- V2P (P-62m): r²SCAN elastic shear modulus 108 GPa, Young's modulus 279 GPa, Poisson's ratio 0.29, volumetric mass density 5.90 g/cm^3, K 220 GPa, universal anisotropy index A^U 0.11
- Sc<sub>6</sub>Rh<sub>2</sub>O (P2<sub>1</sub>/c): r²SCAN μ_Rh 0.04 Bohr magnetons
- V12FeSn3 (Pmmm): r²SCAN DOS at the Fermi level (SOC included) 1.03 per eV per atom
- Ag<sub>2</sub>AuZn<sub>6</sub> (C2/m): r²SCAN unscreened plasma frequency 7.91 eV, rms Fermi velocity ⟨v_F²⟩^(1/2) 11.8 ×10⁵ m/s, resistivity–mean free path product (ρλ) 9.72 ×10⁻¹⁶ Ω m², lowest plasma frequency ω<sub>p</sub> 7.40 eV, plasma frequency along the direction where it is highest 8.55 eV, resistivity × MFP along the best axis 8.69 ×10⁻¹⁶ Ω m²
- Ni<sub>6</sub>Cu<sub>2</sub>C (Fm-3m), fixed Ni<sub>6</sub>Zn<sub>2</sub>C cell: HSE06 calculated band gap 0.0 eV
- TaMoN (P4/nmm): r²SCAN (remark: Its bands change steeply within kT of the Fermi level, as in a semimetal, so the values depend strongly on where the functional puts the bands' edges) plasma frequency 5.5 eV, rms Fermi velocity √⟨v_F²⟩ 0.79 ×10⁶ m/s, density of states at the Fermi level for both spins 0.23 per eV per atom, λ 0.41, electron–phonon transport coupling constant λ<sub>tr</sub> 0.60, phonon energy at which the cumulative transport electron-phonon coupling reaches half its total 18 meV
- La<sub>2</sub>Ge<sub>2</sub>Si (C2/m): r²SCAN interband imaginary permittivity ε″ at 3 eV 14, interband imaginary permittivity ε″ at 5 eV 9.0
- PaCr<sub>2</sub>B<sub>6</sub> (Immm): r²SCAN DOS at the Fermi level 0.44 per eV per atom
- I4/m Ti<sub>5</sub>Se<sub>4</sub>(100)/Fm-3m PbS(110): r²SCAN+rVV10 minimum atom–atom distance between film and substrate 2.35 Å
- ScInS<sub>3</sub> (Cmc2<sub>1</sub>), F incorporated on the S sublattice (F<sub>S</sub>), Wyckoff 4a (0, 0.06, 0.75), at the chemical potential limit that most favors the defect: r²SCAN+rVV10 with HSE06 band edges ΔE<sub>f</sub>(q = +1) with the Fermi energy at the VBM -0.14 eV, ΔE<sub>f</sub>(q = -1) with the Fermi energy at the VBM 3.18 eV
- BiRhF<sub>6</sub> (R-3): r²SCAN (remark: has imaginary modes) minimum phonon frequency (negative if imaginary) -24 cm⁻¹, max. phonon frequency 592 cm⁻¹, ω<sub>LO</sub>,max at Γ 581 cm⁻¹
- BiScMoO<sub>6</sub> (P-31c): r²SCAN average Bader charge of Bi 2.12 e, average Bader charge of Sc 2.10 e, average Bader charge of Mo 2.86 e, average Bader charge of O -1.18 e
- Sr<sub>2</sub>CoInO<sub>5</sub> (Cmc2<sub>1</sub>), calculated at 300 K: r²SCAN+U frequency at which the normalised accumulated lattice thermal conductivity for 100 nm crystallites reaches 50% 88 cm⁻¹, frequency at which the normalised accumulated lattice thermal conductivity for 100 nm crystallites reaches 90% 223 cm⁻¹
- P-3m1 BaMg<sub>2</sub>Bi<sub>2</sub>(0001)/R-3c Al<sub>2</sub>O<sub>3</sub>(0001): r²SCAN+rVV10 with HSE06 band edges VBM of BaMg<sub>2</sub>Bi<sub>2</sub> relative to Al<sub>2</sub>O<sub>3</sub> 4.95 eV, CBM of BaMg<sub>2</sub>Bi<sub>2</sub> relative to Al<sub>2</sub>O<sub>3</sub> -2.67 eV
- MnGa<sub>2</sub>S<sub>4</sub> (I-4): r²SCAN maximum spin magnetic moment on a single atom 4.355 Bohr magnetons
- K<sub>2</sub>Zr(BO<sub>3</sub>)<sub>2</sub> (R-3m): GW (G0W0 from r²SCAN) calculated band gap 6.5 eV